First-principles data

- Ca$_{2}$CuP$_{2}$ (C2/m): r2SCAN meta-GGA density of states at the Fermi energy 0.073 per eV per atom
- TaVW (Imma): r2SCAN meta-GGA unscreened plasma frequency 4.34 eV, root mean square (RMS) electron velocity on the Fermi surface 5.11 ×10⁵ m/s, ρλ 15.0 ×10⁻¹⁶ Ω m², smallest intraband plasma frequency 4.05 eV, largest intraband plasma frequency 4.63 eV, ρ$_{0λ}$ along the best axis 14.1 ×10⁻¹⁶ Ω m²